Simulation summary

Compound & Symmetry & Theory & Result \\
\hline
Ge$_2$SbSe$_3$Y$_6$ & C2/m & r2SCAN+rVV10 & minimum Y–Ge interatomic distance 2.84 Å; minimum Y–Se interatomic distance 2.91 Å; minimum Y–Sb interatomic distance 2.98 Å \\
GePtTe & Pca2$_1$ & r²SCAN & minimum Pt–Ge interatomic distance 2.51 Å; minimum Ge–Te interatomic distance 2.67 Å \\
Al$_5$Ba$_6$N & R$\bar{3}$c & r²SCAN & nearest-neighbour Al–Al distance 2.72 Å; minimum Ba–N interatomic distance 2.75 Å \\
HfS$_4$Sb & C2/m & r2SCAN+rVV10 & minimum Hf–S interatomic distance 2.55 Å; minimum Sb–S interatomic distance 2.60 Å \\
AuMg$_4$Pt$_2$ & R$\bar{3}$m & r²SCAN & minimum Mg–Pt interatomic distance 2.66 Å; minimum Mg–Au interatomic distance 2.79 Å \\
LiMg$_{14}$MnO$_{16}$ & Pmmm & r2SCAN+U & minimum Mn–O interatomic distance 1.91 Å; minimum Mg–O interatomic distance 2.03 Å; minimum Li–O interatomic distance 2.10 Å \\
C$_{14}$H$_{10}$N$_2$O & P$\bar{1}$ & r2SCAN+rVV10 & minimum H–N interatomic distance 1.04 Å; minimum C–H interatomic distance 1.08 Å; minimum C–O interatomic distance 1.25 Å; minimum C–N interatomic distance 1.33 Å; nearest-neighbour C–C distance 1.36 Å \\
La$_3$NiSn$_7$ & Amm2 & r²SCAN & minimum Ni–Sn interatomic distance 2.52 Å; nearest-neighbour Sn–Sn distance 2.94 Å; minimum La–Sn interatomic distance 3.26 Å \\
Pt$_2$ScSn & Pmmn & r²SCAN & minimum Pt–Sn interatomic distance 2.83 Å; minimum Sc–Pt interatomic distance 2.83 Å \\
GaPd$_2$SbTi$_2$ & I$\bar{4}$2d & r²SCAN & minimum Ti–Pd interatomic distance 2.55 Å; minimum Pd–Ga interatomic distance 2.60 Å; minimum Pd–Sb interatomic distance 2.65 Å \\
CoMg$_2$Zr & P4mm & r²SCAN & minimum Zr–Co interatomic distance 2.67 Å; minimum Mg–Co interatomic distance 2.74 Å; nearest-neighbour Mg–Mg distance 3.14 Å \\
TiNb4Al & P21/m & r²SCAN & nearest-neighbour Nb–Nb distance 2.73 Å; minimum Ti–Al interatomic distance 2.78 Å \\
P$_2$Ra$_3$S$_8$ & P$\bar{3}$m1 & r2SCAN+rVV10 & minimum P–S interatomic distance 2.01 Å; minimum Ra–S interatomic distance 3.17 Å \\
F$_6$PdRb$_2$ & P6$_3$mc & r²SCAN & minimum Pd–F interatomic distance 1.92 Å; minimum Rb–F interatomic distance 2.95 Å \\
InN$_2$STi$_4$ & P$\bar{6}$m2 & r²SCAN & minimum Ti–N interatomic distance 2.08 Å; minimum Ti–S interatomic distance 2.47 Å; minimum In–Ti interatomic distance 2.99 Å \\
MnMoV$_4$ & P$\bar{3}$m1 & r²SCAN & minimum V–Mn interatomic distance 2.56 Å; minimum V–Mo interatomic distance 2.57 Å \\
Ba$_2$O$_2$S$_2$Si & P2$_1$/m & r²SCAN & minimum Si–O interatomic distance 1.63 Å; minimum Si–S interatomic distance 2.13 Å; minimum Ba–O interatomic distance 2.77 Å \\
BiCu$_3$O$_6$ & Cmmm & r²SCAN & minimum Cu–O interatomic distance 1.82 Å; minimum Bi–O interatomic distance 2.29 Å \\
Ca$_2$FO$_{12}$P$_3$Sr$_3$ & P1 & r²SCAN & minimum P–O interatomic distance 1.54 Å; minimum Ca–F interatomic distance 2.31 Å; minimum Ca–O interatomic distance 2.35 Å; minimum Sr–F interatomic distance 2.38 Å; minimum Sr–O interatomic distance 2.46 Å \\
Al$_4$CeRhSi$_2$ & P4/mmm & r²SCAN & nearest-neighbour Si–Si distance 2.29 Å; minimum Rh–Al interatomic distance 2.50 Å; minimum Ce–Si interatomic distance 3.20 Å \\
Au$_2$Pd$_3$Pt & Cmmm & r²SCAN & minimum Pd–Pt interatomic distance 2.76 Å; minimum Pd–Au interatomic distance 2.79 Å \\
C$_{14}$H$_{16}$N$_2$S$_4$ & C2/c & r2SCAN+rVV10 & minimum C–H interatomic distance 1.08 Å; minimum C–N interatomic distance 1.28 Å; nearest-neighbour C–C distance 1.39 Å; minimum C–S interatomic distance 1.74 Å \\
BaCl$_8$Na$_2$Pu & P2/m & r2SCAN+U & minimum Pu–Cl interatomic distance 2.60 Å; minimum Na–Cl interatomic distance 2.73 Å; minimum Ba–Cl interatomic distance 2.95 Å \\
F$_8$Li$_2$PbZr & I$\bar{4}$ & r²SCAN & minimum Li–F interatomic distance 1.90 Å; minimum Zr–F interatomic distance 2.08 Å; minimum Pb–F interatomic distance 2.47 Å \\